DFT results

BeCdGe2As4 (space group I-4), p-type conduction; r²SCAN+SOC (remark: The undoped crystal's own electrons and holes change the coefficient by 10 μV/K or more up to 10¹⁸ per cm³ at 600 K and up to 10¹⁹ at 900 K, and the second set's often at heavier doping and lower temperature too. Those values hang on the gap, and on giving electrons and holes the same relaxation time. r2SCAN usually makes a gap too narrow. HSE06 gives these bands a gap of 0.91 eV); maximum power factor divided by relaxation time at 300 K with a Seebeck coefficient magnitude of at least 100 μV/K: 6.5 ×10¹⁰ W/(m K² s); maximum power factor divided by relaxation time at 600 K with a Seebeck coefficient magnitude of at least 100 μV/K: 30 ×10¹⁰ W/(m K² s)
C16H11Cl4CsO6 (space group P-1), n-type carriers; r²SCAN+SOC; maximum S²σ/τ at 300 K: 5.3 ×10¹⁰ W/(m K² s); maximum S²σ/τ at 600 K: 7.9 ×10¹⁰ W/(m K² s); maximum S²σ/τ at 900 K: 7.5 ×10¹⁰ W/(m K² s)
molybdenum oxide MoO3 (space group Pc), n-type carriers; r²SCAN+SOC; maximum S²σ/τ at 300 K: 7.7 ×10¹⁰ W/(m K² s); maximum S²σ/τ at 600 K: 14 ×10¹⁰ W/(m K² s); maximum S²σ/τ at 900 K: 19 ×10¹⁰ W/(m K² s)
ZnAlON (space group Pmc21), holes; HSE06+SOC; maximum S²σ/τ at 300 K: 16 ×10¹⁰ W/(m K² s); maximum S²σ/τ at 600 K: 37 ×10¹⁰ W/(m K² s); maximum S²σ/τ at 900 K: 52 ×10¹⁰ W/(m K² s)
rubidium mercury palladium bromide Rb2Hg2PdBr8 (space group C2/m), n-type carriers; r²SCAN+SOC; maximum S²σ/τ at 300 K: 14 ×10¹⁰ W/(m K² s); maximum S²σ/τ at 600 K: 19 ×10¹⁰ W/(m K² s); maximum S²σ/τ at 900 K: 21 ×10¹⁰ W/(m K² s)
ordered Hf0.75Zr0.25O2 (space group I-42m), p-type conduction; HSE06+SOC; maximum S²σ/τ at 300 K: 52 ×10¹⁰ W/(m K² s); maximum S²σ/τ at 600 K: 87 ×10¹⁰ W/(m K² s); maximum S²σ/τ at 900 K: 100 ×10¹⁰ W/(m K² s)
CdInPS (space group R3m), n-type carriers; HSE06+SOC; maximum S²σ/τ at 300 K: 1.4 ×10¹⁰ W/(m K² s); maximum S²σ/τ at 600 K: 3.8 ×10¹⁰ W/(m K² s); maximum S²σ/τ at 900 K: 6.8 ×10¹⁰ W/(m K² s)
Li6Si2O7 (space group P-42_1m), n-type carriers; r²SCAN+SOC; maximum S²σ/τ at 300 K: 3.4 ×10¹⁰ W/(m K² s); maximum S²σ/τ at 600 K: 9.1 ×10¹⁰ W/(m K² s); maximum S²σ/τ at 900 K: 17 ×10¹⁰ W/(m K² s)
lead tin telluride PbSnTe2 (space group R3m), p-type conduction; r²SCAN+SOC (remark: The undoped crystal's own electrons and holes change the coefficient by 10 μV/K or more up to 10¹⁹ per cm³ at 300 K, up to 10²⁰ at 600 K and up to 10²⁰ at 900 K, and the second set's often at heavier doping and lower temperature too. Those values, of which some even have their sign reversed, hang on the gap, and on giving electrons and holes the same relaxation time. r2SCAN usually makes a gap too narrow. HSE06 gives these bands a gap of 0.16 eV); maximum S²σ/τ at 300 K: 9.8 ×10¹⁰ W/(m K² s); maximum S²σ/τ at 600 K: 25 ×10¹⁰ W/(m K² s); maximum S²σ/τ at 900 K: 37 ×10¹⁰ W/(m K² s)
GaSnF4 (space group C2/m), holes; r²SCAN+SOC; maximum S²σ/τ at 300 K: 14 ×10¹⁰ W/(m K² s); maximum S²σ/τ at 600 K: 23 ×10¹⁰ W/(m K² s); maximum S²σ/τ at 900 K: 30 ×10¹⁰ W/(m K² s)
CdSc2S4 (space group Fd-3m), electrons; r²SCAN+SOC; maximum S²σ/τ at 300 K: 2.2 ×10¹⁰ W/(m K² s); maximum S²σ/τ at 600 K: 5.9 ×10¹⁰ W/(m K² s); maximum S²σ/τ at 900 K: 11 ×10¹⁰ W/(m K² s)
Al2CS (space group I-42d), n-type carriers; r²SCAN+SOC; maximum power factor divided by relaxation time at 300 K with a Seebeck coefficient magnitude of at least 100 μV/K: 2.5 ×10¹⁰ W/(m K² s); maximum power factor divided by relaxation time at 600 K with a Seebeck coefficient magnitude of at least 100 μV/K: 12 ×10¹⁰ W/(m K² s); maximum power factor divided by relaxation time at 900 K with a Seebeck coefficient magnitude of at least 100 μV/K: 31 ×10¹⁰ W/(m K² s)
CaTaO2N (space group Pmc2_1), n-type carriers; HSE06+SOC; maximum power factor divided by relaxation time at 300 K with a Seebeck coefficient magnitude of at least 100 μV/K: 4.5 ×10¹⁰ W/(m K² s)
Ba2Nb2O7 (space group C2/m), electrons; HSE06+SOC; maximum power factor divided by relaxation time at 300 K with a Seebeck coefficient magnitude of at least 100 μV/K: 7.7 ×10¹⁰ W/(m K² s)
DyBi2O4I (space group P4/mmm), p-type conduction; r²SCAN+SOC; maximum S²σ/τ at 300 K: 18 ×10¹⁰ W/(m K² s); maximum S²σ/τ at 600 K: 34 ×10¹⁰ W/(m K² s); maximum S²σ/τ at 900 K: 50 ×10¹⁰ W/(m K² s)
barium antimonide Ba5Sb4 (space group Cmce), n-type carriers; r²SCAN+SOC (remark: The undoped crystal's own electrons and holes change the coefficient by 10 μV/K or more up to 10¹⁹ per cm³ at 600 K and up to 10²⁰ at 900 K, and the second set's often at heavier doping and lower temperature too. Those values, of which some even have their sign reversed, hang on the gap, and on giving electrons and holes the same relaxation time. r2SCAN usually makes a gap too narrow. HSE06 gives these bands a gap of 0.69 eV); maximum S²σ/τ at 300 K: 25 ×10¹⁰ W/(m K² s); maximum S²σ/τ at 600 K: 32 ×10¹⁰ W/(m K² s); maximum S²σ/τ at 900 K: 33 ×10¹⁰ W/(m K² s)
rubidium scandium oxide RbScO2 (space group R-3m), n-type carriers; r²SCAN+SOC; maximum S²σ/τ at 300 K: 12 ×10¹⁰ W/(m K² s); maximum S²σ/τ at 600 K: 32 ×10¹⁰ W/(m K² s); maximum S²σ/τ at 900 K: 57 ×10¹⁰ W/(m K² s)
cubic CdO2, p-type conduction; HSE06+SOC; maximum power factor divided by relaxation time at 300 K with a Seebeck coefficient magnitude of at least 100 μV/K: 17 ×10¹⁰ W/(m K² s)
ThGa2 (space group I41/amd), electrons; HSE06+SOC; maximum power factor divided by relaxation time at 300 K with a Seebeck coefficient magnitude of at least 100 μV/K: 69 ×10¹⁰ W/(m K² s)
CuSbAs2 (space group I-42d), electrons; HSE06+SOC; maximum S²σ/τ at 300 K: 13 ×10¹⁰ W/(m K² s); maximum S²σ/τ at 600 K: 44 ×10¹⁰ W/(m K² s); maximum S²σ/τ at 900 K: 80 ×10¹⁰ W/(m K² s)
ordered Ba0.2Ca0.8Te (space group C2/m), p-type conduction; r²SCAN+SOC; maximum S²σ/τ at 300 K: 5.2 ×10¹⁰ W/(m K² s); maximum S²σ/τ at 600 K: 14 ×10¹⁰ W/(m K² s)
tantalum nickel sulfide Ta2NiS5 (space group Cmcm), n-type carriers; r²SCAN+SOC (remark: The undoped crystal's own electrons and holes change the coefficient by 10 μV/K or more up to 10²⁰ per cm³ at 300 K, up to 10²⁰ at 600 K and up to 10²¹ at 900 K, and the second set's often at heavier doping and lower temperature too. Those values hang on the gap, and on giving electrons and holes the same relaxation time. r2SCAN usually makes a gap too narrow. HSE06 gives these bands a gap of 0.46 eV); maximum S²σ/τ at 300 K: 13 ×10¹⁰ W/(m K² s); maximum S²σ/τ at 600 K: 18 ×10¹⁰ W/(m K² s); maximum S²σ/τ at 900 K: 28 ×10¹⁰ W/(m K² s)
lithium scandium oxide LiScO2 (space group I4_1/amd), n-type carriers; HSE06+SOC; maximum power factor divided by relaxation time at 300 K with a Seebeck coefficient magnitude of at least 100 μV/K: 4.4 ×10¹⁰ W/(m K² s); maximum power factor divided by relaxation time at 600 K with a Seebeck coefficient magnitude of at least 100 μV/K: 24 ×10¹⁰ W/(m K² s)
Cu3TaTe2Se2 (space group Cmm2), p-type conduction; r²SCAN+SOC; maximum S²σ/τ at 300 K: 8.3 ×10¹⁰ W/(m K² s); maximum S²σ/τ at 600 K: 26 ×10¹⁰ W/(m K² s); maximum S²σ/τ at 900 K: 42 ×10¹⁰ W/(m K² s)